With r2SCAN, we obtain for the (110) facet of tetragonal Co3O2F4 (space group #136) a surface energy σ of 0.8 J/m2. With r2SCAN+rVV10, we obtain for YbCd(OH)2Br2 (space group P3m1) an ε2 at 0.5 eV excluding the intraband (Drude) term of 8.1, an ε2 at 0.75 eV excluding the intraband (Drude) term of 2.2, an ε2 at 1 eV excluding the intraband (Drude) term of 1.1, an ε2 at 1.25 eV excluding the intraband (Drude) term of 0.77, an ε2 at 1.5 eV excluding the intraband (Drude) term of 0.60 and an ε2 at 2 eV excluding the intraband (Drude) term of 0.83. With r2SCAN, we obtain for orthorhombic YZr2 (space group #63) a C44 of 36.5 GPa, a C55 of 32.6 GPa and a C66 of 33.7 GPa. With r2SCAN, we obtain for LiMgPdSn-type VCoRuSi an electron occupation of the 3p subshell per silicon atom of 3.0 and a normalized first moment of the occupied Si 3p projected density of states about EF of -4.70 eV. With r2SCAN, we obtain for orthorhombic CN (space group #58) (600 K) an upper cut-off frequency enclosing 50% of the integrated spectral thermal conductivity κ(ω) of 362 cm⁻¹ and an upper cut-off frequency enclosing 90% of the integrated spectral thermal conductivity κ(ω) of 790 cm⁻¹. Calculations on rhombohedral BiNi2InO6 (space group #146) (300 K) with r2SCAN+U yield a 50% thermal conductivity accumulation frequency at 100 nm grain size of 78 cm⁻¹ and a 90% thermal conductivity accumulation frequency at 100 nm grain size of 162 cm⁻¹. With PBEsol, we obtain for TiSi3O8 (space group P2/m) a hole effective mass mh* harmonically averaged over directions of 1.562 m0. Calculations on Li6LaAs3 (space group R-3m) with HSE06 yield a theoretical lowest direct bandgap of 1.46 eV, a D_calc of 3.93 g cm⁻³ and a formation energy ΔEcp relative to the most competing phases of 10 meV/atom. Calculations on hexagonal SnTa3S6 (space group #182) with r2SCAN+rVV10 yield a cell volume per atom of 21 Å3/atom. With r2SCAN + SOC, we obtain for mobile holes (h⁺) in orthorhombic calcium diazide (space group #70) a thermopower S with 1e+18 carriers/cm³ at 900 K of 880 μV K⁻¹, a thermopower S with 1e+19 carriers/cm³ at 900 K of 682 μV K⁻¹, a thermopower S with 1e+20 carriers/cm³ at 900 K of 483 μV K⁻¹ and a thermopower S with 1e+21 carriers/cm³ at 900 K of 284 μV K⁻¹. Calculations on rhombohedral perovskite mercury titanate (space group #167) with r2SCAN yield an average QTAIM charge of Hg of 1.12 e, an average QTAIM charge of Ti of 2.37 e and an average QTAIM charge of O of -1.16 e. With r2SCAN, we obtain for tetragonal sodium tetrathiophosphate (space group #114) a hole effective mass in the ab plane of 1.5 m0 and a hole effective mass along the c axis of 1.3 m0. Calculations on the (100) surface of MgNiO3 (space group Pnma) (ending in 2 O over Mg, from the bulk band edges) with HSE06 yield a surface ionization potential of 7.7 eV. Calculations on monoclinic C13H10NO2P (space group #5) with r2SCAN + SOC yield a VB spin splitting of 0.00 meV and a spin-splitting energy ΔE (CB) of 0.00 meV. With r2SCAN+U, we obtain for rhombohedral MnZr(BO3)2 (space group #148) a zz component of the O electric-field-gradient tensor in its principal axis system of -5.74 ×10²¹ V/m², a ηQ(O) of 0.84, a modulus of the oxygen nuclear quadrupole coupling e²Qq/h of 3.55 MHz and a highest pure quadrupole resonance frequency of oxygen of 0.964 MHz. Calculations on a vacant Mg site in monoclinic calcium magnesium disilicate (space group #15) with DD-RSH-CAM yield an E(2-/-) - E_VBM of 4.22 eV and an E_CBM - E(2-/-) of 4.82 eV. Calculations on triclinic ordered Ge0.3125Si0.6875 (space group #1) with HSE06 + SOC yield an intrinsic electrical conductivity in the most conductive direction divided by the relaxation time at 600 K of 0.00044 ×10¹⁸ per Ω m s, an intrinsic electrical conductivity in the most conductive direction divided by the relaxation time at 900 K of 0.024 ×10¹⁸ per Ω m s, an undoped σ/τ along the second-best conducting axis at 600 K of 0.00038 ×10¹⁸ per Ω m s, an undoped σ/τ along the second-best conducting axis at 900 K of 0.022 ×10¹⁸ per Ω m s, an undoped electrical conductivity over relaxation time along the third principal axis at 600 K of 0.00038 ×10¹⁸ per Ω m s and an undoped electrical conductivity over relaxation time along the third principal axis at 900 K of 0.021 ×10¹⁸ per Ω m s. With r2SCAN with the gap of HSE06, with independent particles, we obtain for tetragonal In2GeS (space group #122) a largest principal value of the long-wavelength refractive index n∞ of 3.49 and an effective single-oscillator energy of 2.2 eV. Calculations on hexagonal Y3Ni2Hg3 (space group #189) with MACE-MPA-0 (machine-learned potential) yield a Hill-averaged shear modulus GH of 27.63 GPa, a Hill-averaged Young's modulus of 73.01 GPa, an elastic tensor component C11 of 106.2 GPa, an elastic tensor component C12 of 54.29 GPa, an elastic tensor component C13 of 48.73 GPa and an elastic tensor component C33 of 97.07 GPa. Calculations on Ba2IrN2 (space group I4/mmm) with r2SCAN yield a density of states at the Fermi energy of 0.59 per eV per atom. Calculations on a neutral O vacancy in Al2WO6 (space group P42/mnm) (site 8j at 0.3 0.3 0.33, O-rich) with r2SCAN yield a formation energy before geometry optimization of 6.65 eV and a variation of the total magnetic moment of 1.9 μB. Calculations on orthorhombic La7Pt2Au2 (space group #44) with r2SCAN yield a d(log moment)/d(log volume) of 2.57 and an inverse volume compressibility of 47.7 GPa. Calculations on tetragonal La3YMn4Si4 (space group #99) with r2SCAN yield a d(log moment)/d(log volume) of 0.48 and an inverse volume compressibility of 63.9 GPa. With r2SCAN, we obtain for hexagonal ScIrGa (space group #189) an average QTAIM charge of Sc of 1.63 e, an average QTAIM charge of Ir of -1.84 e and an average QTAIM charge of Ga of 0.21 e.